Computed values

compound & symmetry & method & result \\
\hline
AgNi(O$_2$)$_2$ & P$\bar{1}$, #2 & r2SCAN+U & plasma frequency 2.50 eV; rms Fermi velocity 3.04 ×10⁵ m/s; resistivity times mean free path 24.7 ×10⁻¹⁶ Ω m²; lowest plasma frequency 0.64 eV; highest plasma frequency 3.06 eV; resistivity times mean free path along best axis 16.6 ×10⁻¹⁶ Ω m² \\
ReB2-type tungsten diboride & P6$_3$/mmc, #194 & r2SCAN & plasma frequency 3.50 eV; rms Fermi velocity 6.56 ×10⁵ m/s; resistivity times mean free path 27.5 ×10⁻¹⁶ Ω m²; lowest plasma frequency 2.93 eV; highest plasma frequency 4.42 eV; resistivity times mean free path along best axis 18.0 ×10⁻¹⁶ Ω m² \\
Mo$_3$Rh$_3$Pd$_2$ & Immm, #71 & r2SCAN & plasma frequency 5.15 eV; rms Fermi velocity 4.19 ×10⁵ m/s; resistivity times mean free path 8.55 ×10⁻¹⁶ Ω m²; lowest plasma frequency 3.85 eV; highest plasma frequency 5.69 eV; resistivity times mean free path along best axis 6.90 ×10⁻¹⁶ Ω m² \\
Ra2PdO4 & I4/mmm & r2SCAN & plasma frequency 3.55 eV; rms Fermi velocity 3.96 ×10⁵ m/s; resistivity times mean free path 19.0 ×10⁻¹⁶ Ω m²; lowest plasma frequency 0.58 eV; highest plasma frequency 4.33 eV; resistivity times mean free path along best axis 13.0 ×10⁻¹⁶ Ω m² \\
tau-boride Sc$_2$Ni$_{21}$B$_6$ & - & r2SCAN & plasma frequency 2.87 eV; rms Fermi velocity 2.61 ×10⁵ m/s; resistivity times mean free path 18.4 ×10⁻¹⁶ Ω m²; spin polarisation of current 24 % \\
La2Pd4GaSb3 & P-4m2 & r2SCAN & plasma frequency 4.22 eV; rms Fermi velocity 5.92 ×10⁵ m/s; resistivity times mean free path 17.3 ×10⁻¹⁶ Ω m²; lowest plasma frequency 3.37 eV; highest plasma frequency 4.59 eV; resistivity times mean free path along best axis 14.6 ×10⁻¹⁶ Ω m² \\
W2Ru5SiB2 & P4/mbm & r2SCAN & plasma frequency 3.37 eV; rms Fermi velocity 3.83 ×10⁵ m/s; resistivity times mean free path 18.1 ×10⁻¹⁶ Ω m²; lowest plasma frequency 2.13 eV; highest plasma frequency 5.00 eV; resistivity times mean free path along best axis 8.74 ×10⁻¹⁶ Ω m² \\
Ba$_3$Rh$_4$Si$_{16}$ & I4/mmm, #139 & r2SCAN & plasma frequency 3.45 eV; rms Fermi velocity 4.41 ×10⁵ m/s; resistivity times mean free path 19.9 ×10⁻¹⁶ Ω m²; lowest plasma frequency 2.48 eV; highest plasma frequency 3.84 eV; resistivity times mean free path along best axis 16.5 ×10⁻¹⁶ Ω m² \\
Mg3CuAu4 & P4/mmm & r2SCAN & plasma frequency 7.68 eV; rms Fermi velocity 12.0 ×10⁵ m/s; resistivity times mean free path 10.4 ×10⁻¹⁶ Ω m²; lowest plasma frequency 7.25 eV; highest plasma frequency 7.88 eV; resistivity times mean free path along best axis 9.86 ×10⁻¹⁶ Ω m² \\
K$_3$Sb$_2$ & C2/c, #15 & r2SCAN+rVV10 & plasma frequency 1.50 eV; rms Fermi velocity 2.08 ×10⁵ m/s; resistivity times mean free path 48.6 ×10⁻¹⁶ Ω m²; lowest plasma frequency 1.29 eV; highest plasma frequency 1.71 eV; resistivity times mean free path along best axis 39.5 ×10⁻¹⁶ Ω m² \\
Ta$_2$S$_8$At & I422, #97 & r2SCAN+rVV10 & plasma frequency 1.26 eV; rms Fermi velocity 4.04 ×10⁵ m/s; resistivity times mean free path 145 ×10⁻¹⁶ Ω m²; lowest plasma frequency 0.20 eV; highest plasma frequency 2.16 eV; resistivity times mean free path along best axis 50.2 ×10⁻¹⁶ Ω m² \\
La4CSeS2 & P2/m & r2SCAN+rVV10 & plasma frequency 3.04 eV; rms Fermi velocity 5.15 ×10⁵ m/s; resistivity times mean free path 29.6 ×10⁻¹⁶ Ω m²; lowest plasma frequency 2.77 eV; highest plasma frequency 3.37 eV; resistivity times mean free path along best axis 24.5 ×10⁻¹⁶ Ω m² \\